DFT results

formula  symmetry  case  theory  result
RbLaSiS4  Pnma, orthorhombic  -  DFT-HSE06  electronic part of the relative permittivity (ε_el) 4.21; n 2.05; birefringence Δn 0.217; electronic zero-frequency reflectivity R(0) 0.119; electronic polarizability 22.8 Å³ per formula unit
MnTe2  P-3m1  Al substituting for Mn, 1 in 9  PBEsol+DMFT  largest persistent d-electron local moment in the paramagnet 3.281 μB; max. instantaneous d moment 3.483 μB
ordered Cs1.5Na0.5AuAs  Pm, monoclinic  -  r2SCAN+rVV10 shifted to the HSE06 gap  refractive index n for 589 nm light polarised at 32° to the c axis 2.78; index of refraction at 589 nm along a principal axis tilted 47° from a 3.76; real part of the refractive index for E ∥ b at 589 nm 4.20
PtIr2(NH3)10Cl10  C2/m  -  r2SCAN+rVV10  cohesive energy including spin-orbit coupling 3.46 eV per atom
NaAgIn2Te4  I-42m  (100) surface, 12.8 Å film  PET-OMat-S (machine-learned potential)  surface formation energy 0.4 J m⁻²
tolbachite (CuCl2)  C2/m  -  r2SCAN+rVV10 shifted to the HSE06 gap  refractive index n for 589 nm light polarised at 30° to the c axis 1.77; index of refraction at 589 nm along a principal axis tilted 59° from a 2.16; real part of the refractive index for E ∥ b at 589 nm 2.59
BaAg2SiSe4  I-42m  holes  HSE06 + spin-orbit coupling  highest power factor normalised by the relaxation time at 600 K with a Seebeck coefficient of magnitude no less than 100 microvolts per K 7.4 ×10¹⁰ W/(m K² s); highest power factor normalised by the relaxation time at 900 K with a Seebeck coefficient of magnitude no less than 100 microvolts per K 14 ×10¹⁰ W/(m K² s)
C14H8O3  P21212, orthorhombic  -  r2SCAN+rVV10  energy separation between the two highest valence bands 0.00 eV